Simulation summary

With r2SCAN+rVV10, we obtain for the sodium yttrium copper sulfide NaY2CuS4 (Cmcm, no. 63) a unit cell volume of 681.0 Å³ and a number of formula units Z of 4. Calculations on Ni6AgAl2 intermetallic (Fmmm, no. 69) with PBEsol yield a unit cell volume of 418.6 Å³ and a number of formula units Z of 4. Calculations on VHI (P63/mmc, no. 194) with PET-OMat-S (machine-learned potential) yield a unit cell volume (6 atoms) of 140.3 Å³. Calculations on Ge18Si5 (I-43m, no. 217) with r2SCAN yield a unit cell volume of 1116 Å³ and a number of formula units Z of 2. Calculations on B1 ZnO with LDA yield a unit cell volume (8 atoms) of 75.44 Å³. With r2SCAN+rVV10, we obtain for the radium titanium oxide RaTiO3 (Pm-3m, no. 221) a unit cell volume of 65.85 Å³ and a number of atoms in the cell of 5. With r2SCAN+SOC, we obtain for ordered Mo0.5W0.5N (P-6m2, no. 187) a unit cell volume of 46.68 Å³ and a number of atoms in the cell of 4. With MACE-MPA-0 (machine-learned potential), we obtain for the lithium silver gallium selenide LiAgGa2Se4 (I-4, no. 82) a unit cell volume of 400.2 Å³ and a number of formula units Z of 2. Calculations on V4Mo intermetallic (R-3m, no. 166) with PBEsol yield a unit cell volume (hexagonal axes) of 200.8 Å³, a number of formula units Z of 3 and a volume per atom of 13.38 Å³. With r2SCAN, we obtain for MgCd2Se3 (Imm2) a unit cell volume (Z = 2) of 335.3 Å³ and a volume per atom of 27.94 Å³. With HSE06, we obtain for Te2O5 (P21, no. 4) a unit cell volume (14 atoms) of 202.0 Å³ and a volume per atom of 14.43 Å³. With PBEsol, we obtain for GeSnO4 (Cmmm) a unit cell volume (12 atoms) of 129.3 Å³ and a volume per atom of 10.78 Å³. With PBEsol, we obtain for Ru3Mo5 intermetallic (C2/m, no. 12) a unit cell volume of 234.5 Å³ and a number of atoms in the cell of 16. Calculations on the thallium copper neptunium sulfide Tl2Cu2NpS4 (C2/m, no. 12) with r2SCAN yield a unit cell volume of 408.2 Å³ and a number of formula units Z of 2. Calculations on the tungsten vanadium silicide W3VSi8 (Cmmm, no. 65) with r2SCAN yield a unit cell volume of 317.2 Å³ and a number of formula units Z of 2. With r2SCAN+D3(BJ), we obtain for C4H4O2 (P21) a unit cell volume of 195.2 Å³ and a number of formula units Z of 2. Calculations on AuAsO2 (P21/m) with r2SCAN yield a unit cell volume of 125.2 Å³ and a number of formula units Z of 2. Calculations on Sr6Pb2SO (Fm-3m, no. 225) with r2SCAN yield a unit cell volume (Z = 4) of 1263 Å³. Calculations on Ho2Tm2Co3 intermetallic (R-3m, no. 166) with r2SCAN yield a unit cell volume (hexagonal axes, 21 atoms) of 426.9 Å³ and a volume per atom of 20.33 Å³. Calculations on Ag3AuSe2 (R32) with PET-OMAD-S (machine-learned potential) yield a unit cell volume (hexagonal axes) of 383.6 Å³, a number of atoms in the cell of 18 and a volume per atom of 21.31 Å³. Calculations on zinc-blende CdSe with LDA yield a unit cell volume of 215.2 Å³ and a number of atoms in the cell of 8. With r2SCAN, we obtain for Pd8CuAg intermetallic (P4/m, no. 83) a unit cell volume of 148.3 Å³ and a number of atoms in the cell of 10. Calculations on the yttrium iron rhodium silicide YFeRhSi2 (I-4m2, no. 119) with r2SCAN yield a unit cell volume (10 atoms) of 157.6 Å³ and a volume per atom of 15.76 Å³. Calculations on AlInGa2O4F4 (Amm2, no. 38) with SevenNet-0 (machine-learned potential) yield a unit cell volume of 301.2 Å³ and a number of formula units Z of 2. Calculations on the aluminum zirconium niobium oxide AlZr2NbO8 (I-4, no. 82) with SevenNet-l3i5 (machine-learned potential) yield a unit cell volume of 265.3 Å³ and a number of formula units Z of 2. With PBEsol, we obtain for In3BSb4 (I-42m) a unit cell volume (Z = 2) of 471.7 Å³. With r2SCAN, we obtain for Sc4Ni2ZnGa intermetallic (R-3m, no. 166) a unit cell volume (hexagonal axes) of 409.9 Å³ and a number of atoms in the cell of 24. With Stillinger-Weber (force field), we obtain for Cd2Hg2Se3Te (Pm) a unit cell volume (8 atoms) of 234.1 Å³. With LDA, we obtain for Li2Au3 (P4/m) a unit cell volume of 148.5 Å³ and a number of formula units Z of 2. With MACE-MPA-0 (machine-learned potential), we obtain for GeY2S4 (I-4m2, no. 119) a unit cell volume (14 atoms) of 334.4 Å³. With PBE, we obtain for ordered Hf0.5Ti0.5O2 (Cmmm, no. 65) a unit cell volume of 140.1 Å³ and a number of atoms in the cell of 12. With PBE, we obtain for KMnBr2Cl2 (R-3, no. 148) a unit cell volume (hexagonal axes, Z = 9) of 1795 Å³.